DFT results

DFT-r2SCAN run on LaY3Ag4 (P4/mmm) finished: conventional cell volume (8 atoms) = 198.6 Å³
r2SCAN+U run on tetragonal CaVO2 (I41/amd) finished: conventional cell volume (16 atoms) = 188.5 Å³
DFT (LDA) run on tetragonal CsBiF4 (P4/mmm) finished: conventional cell volume (6 atoms) = 106.9 Å³
DFT-PBEsol run on cubic Sc2Rh6B (Fm-3m) finished: conventional cell volume (36 atoms) = 497.0 Å³
DFT-r2SCAN run on CsBrO3 (R3m) finished: conventional cell volume (hexagonal axes, 15 atoms) = 302.6 Å³, volume per atom = 20.17 Å³
EAM (force field) run on orthorhombic Ta4Cu2Ni (Cmmm) finished: conventional cell volume (14 atoms) = 212.1 Å³, volume per atom = 15.15 Å³
PET-OMat-S (machine-learned potential) run on CaMg14Nb (P-6m2) finished: conventional cell volume = 369.6 Å³, number of formula units Z = 1, volume per atom = 23.10 Å³
DFT-PBEsol run on cubic Rh3In2P (P4132) finished: conventional cell volume = 372.5 Å³, number of atoms in the cell = 24
EAM (force field) run on TiCu (P3m1) finished: conventional cell volume (6 atoms) = 91.60 Å³, volume per atom = 15.27 Å³
MACE-MPA-0 (machine-learned potential) run on hexagonal BaAu3Ag2 (P6/mmm) finished: conventional cell volume (6 atoms) = 138.1 Å³
DFT-r2SCAN run on hexagonal Sr2Pt7In12 (P-6) finished: conventional cell volume (Z = 1) = 455.5 Å³
SCAN+rVV10 run on trigonal ZrSn3S4Se4 (P3m1) finished: conventional cell volume = 297.8 Å³, number of formula units Z = 1
PBE0 run on B19 TiPd (Pmma) finished: conventional cell volume (4 atoms) = 62.36 Å³
PET-OMat-S (machine-learned potential) run on hcp Cd (P63/mmc) finished: conventional cell volume = 45.34 Å³, number of atoms in the cell = 2, volume per atom = 22.67 Å³
DFT-HSE06 run on orthorhombic Ga3Al2P5 (Imm2) finished: conventional cell volume = 409.2 Å³, number of formula units Z = 2
r2SCAN+rVV10 run on LaInSb (I41md) finished: conventional cell volume = 368.1 Å³, number of formula units Z = 4
DFT-PBEsol run on Cu2InAlO4 (C2/m) finished: conventional cell volume = 188.3 Å³, number of atoms in the cell = 16, volume per atom = 11.77 Å³
DFT-PBEsol run on Hf6IrCo (I4/mmm) finished: conventional cell volume (Z = 2) = 298.0 Å³, volume per atom = 18.63 Å³
MACE-MPA-0 (machine-learned potential) run on ScTi3N4 (P63/mmc) finished: conventional cell volume = 159.0 Å³, number of formula units Z = 2, volume per atom = 9.939 Å³
DFT-HSE06 run on tetragonal Mg3TaPd4 (P4/mmm) finished: conventional cell volume = 126.1 Å³, number of formula units Z = 1, volume per atom = 15.76 Å³
DFT-r2SCAN run on monoclinic Pt4Ag3 (Cm) finished: conventional cell volume (Z = 2) = 223.6 Å³, volume per atom = 15.97 Å³
DFT-r2SCAN run on rhombohedral AlGeP (R3m) finished: conventional cell volume (hexagonal axes) = 384.8 Å³, number of formula units Z = 6
DFT-r2SCAN run on orthorhombic Ni5Al2 (Cccm) finished: conventional cell volume = 321.4 Å³, number of formula units Z = 4
DFT-r2SCAN run on tetragonal SrMgInGe2 (I-4m2) finished: conventional cell volume (Z = 2) = 242.0 Å³